- intermetallic BaAgIn₄ in #63: r2SCAN volume of the conventional unit cell (24 atoms) 653.8 Å³, volume per atom 27.24 Å³
- wurtzite CdS: SevenNet-l3i5 (machine-learned potential) volume of the unit cell (4 atoms) 104.9 Å³
- intermetallic TaNb in #141: PET-OMat-S (machine-learned potential) unit-cell volume 146.4 Å³, number of formula units Z 4
- Cs₂HfF₆ (cesium hafnium fluoride) in #164: r2SCAN0 unit-cell volume 174.5 Å³, number of atoms in the cell 9
- Ti₃Se₄ (titanium selenide) in #176: PET-OMat-S (machine-learned potential) unit-cell volume 305.5 Å³, number of formula units Z 2, volume per atom 21.82 Å³
- Hf4ZrTiSi2O16 in P-4m2: PET-OMat-S (machine-learned potential) unit cell volume 287.3 Å³, number of formula units Z 1
- beta-Ga₂O₃ in #12: vdW-DF2 cell volume (20 atoms) 231.8 Å³
- SrP (strontium phosphide) in #71: r2SCAN unit cell volume 241.3 Å³, number of formula units Z 4
- KGe₂H₃O₅ in #1: PBEsol volume of the conventional unit cell 161.4 Å³, number of atoms in the cell 11
- intermetallic InLa₂Zn₃Al₄ in #115: r2SCAN+SOC volume of the unit cell (Z = 1) 207.4 Å³
- Ag₂PS₄ in #121: WC unit cell volume (Z = 2) 323.8 Å³
- AgSb2Te4 in R-3m: r2SCAN+rVV10 unit cell volume (hexagonal axes) 627.5 Å³, number of formula units Z 3, volume per atom 29.88 Å³
- β-tin-type InSb in #119: r2SCAN unit-cell volume (4 atoms) 110.3 Å³, volume per atom 27.58 Å³
- NaSr₂Ge₂ (sodium strontium germanide) in #127: r2SCAN unit cell volume 300.2 Å³, number of formula units Z 2
- intermetallic IrPt₂Al₃ in #65: PBEsol unit-cell volume 168.5 Å³, number of atoms in the cell 12
- intermetallic CoCu₅ in #6: r2SCAN volume of the conventional unit cell 68.50 Å³, number of formula units Z 1